Computed values

Within DFT (PBEsol), VFePdNi (P2/m, No. 10) is found to have a unit-cell volume (Z = 1) of 49.09 Å³.
Within r²SCAN+rVV10, HfPbGe2O8 (Pmmm, No. 47) is found to have a cell volume of 134.1 Å³ and a number of atoms in the cell of 12.